{"formula": "ScHfIrPd", "sg": "F-43m, #216", "xc": "r²SCAN", "energy above hull [meV/atom]": 29, "cohesive energy [eV/atom]": 6.36, "states at Fermi level [per eV per atom]": 0.56, "unenhanced Sommerfeld coefficient [mJ/(mol K²)]": 5.32, "density [g/cm³]": 12.42, "formation energy with spin-orbit coupling [eV/atom]": -0.951}
{"formula": "Sc6As2PTe3", "sg": "C2/m, #12", "xc": "r²SCAN", "energy above hull [meV/atom]": 37, "cohesive energy [eV/atom]": 4.88, "states at Fermi level [per eV per atom]": 0.42, "unenhanced Sommerfeld coefficient [mJ/(mol K²)]": 11.8, "density [g/cm³]": 5.10, "formation energy with spin-orbit coupling [eV/atom]": -1.529}
{"formula": "CaSn3O(PO4)3", "sg": "P21/m", "xc": "r²SCAN", "energy above hull [meV/atom]": 132, "cohesive energy [eV/atom]": 5.14, "states at Fermi level [per eV per atom]": 0.05, "unenhanced Sommerfeld coefficient [mJ/(mol K²)]": 2.4, "density [g/cm³]": 4.13, "formation energy with spin-orbit coupling [eV/atom]": -2.185}
{"formula": "Lu2Pt", "sg": "Pnma", "xc": "r²SCAN", "energy above hull [meV/atom]": 0.0, "cohesive energy [eV/atom]": 5.83, "states at Fermi level [per eV per atom]": 0.80, "unenhanced Sommerfeld coefficient [mJ/(mol K²)]": 5.61, "density [g/cm³]": 13.06, "formation energy with spin-orbit coupling [eV/atom]": -1.052}
{"formula": "LaY2ScO", "sg": "P4/mmm, #123", "xc": "r²SCAN", "energy above hull [meV/atom]": 82, "cohesive energy [eV/atom]": 5.02, "states at Fermi level [per eV per atom]": 0.87, "unenhanced Sommerfeld coefficient [mJ/(mol K²)]": 10.25, "density [g/cm³]": 5.11}
{"formula": "CrHfTe4", "sg": "P2/m, #10", "xc": "r2SCAN+rVV10", "energy above hull [meV/atom]": 31, "cohesive energy [eV/atom]": 4.06, "states at Fermi level [per eV per atom]": 0.36, "unenhanced Sommerfeld coefficient [mJ/(mol K²)]": 5.04, "density [g/cm³]": 7.20, "formation energy with spin-orbit coupling [eV/atom]": -0.658}
{"formula": "Ca2PtAu3Al4", "sg": "P-4m2, #115", "xc": "r²SCAN", "energy above hull [meV/atom]": 47, "cohesive energy [eV/atom]": 4.23, "states at Fermi level [per eV per atom]": 0.44, "unenhanced Sommerfeld coefficient [mJ/(mol K²)]": 10.3, "density [g/cm³]": 8.19, "formation energy with spin-orbit coupling [eV/atom]": -0.794}
{"formula": "La2Pd3AgGa4", "sg": "P-4m2", "xc": "r²SCAN", "energy above hull [meV/atom]": 24, "cohesive energy [eV/atom]": 4.20, "states at Fermi level [per eV per atom]": 0.63, "unenhanced Sommerfeld coefficient [mJ/(mol K²)]": 14.9, "density [g/cm³]": 8.18}